Calculated properties

BaNb2Co2As4 (Pmna) | r²SCAN (remark: the magnetic order is undecided) | largest atomic moment: 1.13 μB | magnetisation: 0.00 T | size of the spin polarisation at Fermi level: 0.00 % | lead of parallel spins over the best other order: -1 meV per magnetic atom
IrNi on amorphous HfO2 | r²SCAN (remark: a learned potential made the glass; this method failed a lab check: effective work function on HfO₂) | effective work function: 4.575 eV
monoclinic W-Ni-Pt compound W₂Ni₃Pt₄ (C2/m) | r²SCAN | bulk modulus: 286 GPa
monoclinic CaBeB₂O₅ (P2₁/c) | r²SCAN | quadrupole coupling size (Be): 0.235 MHz | highest NQR line (Be): 0.129 MHz
orthorhombic strontium zinc oxide (Sr₂ZnO₃) (Pnma), Zn self-interstitial, in the growth that favours it most | r²SCAN with HSE06 band edges (remark: further charges may be stable) | formation energy with Fermi level at valence band top (charge +2): -1.77 eV | formation energy with Fermi level at valence band top (charge +1): 1.54 eV | formation energy with Fermi level at valence band top (charge 0): 5.17 eV
tetragonal ordered Cd₀.₅Zn₀.₅S (I4̄2d) | r²SCAN | vibrational free energy (50 K): 35 meV/atom | vibrational free energy (100 K): 31 meV/atom | vibrational free energy (200 K): 12 meV/atom | vibrational free energy (298 K): -17 meV/atom | vibrational free energy (600 K): -148 meV/atom | vibrational free energy (1000 K): -381 meV/atom
tetragonal V-Cu-Al compound VCuAl (I4mm), on the lattice of TaCuAl | r²SCAN | mean distance to the nearest neighbour: 2.643 Å | mean distance from the V site to its 12 nearest neighbours: 2.778 Å
C49 HfGe₂, +1% uniaxial strain along [001] | mTASK | density of states within about 0.2 eV of the Fermi level: 0.234 states/eV per atom
RbBe4(BO3)3 (Pnma) | r²SCAN | electron mass (along c): 0.51 m_e | electron mass (along a): 0.60 m_e | electron mass (along b): 0.65 m_e
Hf3GeO8 (P-43m) | r²SCAN + spin-orbit coupling | valence spin splitting: 1 meV | conduction spin splitting: 2 meV
hexagonal Zr₄SnSbN₂ (P6̄m2) | r²SCAN | unscreened plasma energy of free electrons: 4.72 eV | least unscreened plasma energy over polarisations: 3.31 eV | lowest plasmon: 15.76 eV | sunlight absorbed by an opaque piece: 40 % | daylight through a 10 nm film: 22 % | width of hyperbolic range: 0.00 eV
tetragonal lanthanum rhodium indium germanide (La₂Rh₃InGe₄) (P4̄m2) | r²SCAN | nearest neighbours (Rh–Ge): 2.43 Å | nearest neighbours (In–Ge): 2.70 Å | nearest neighbours (La–Ge): 3.28 Å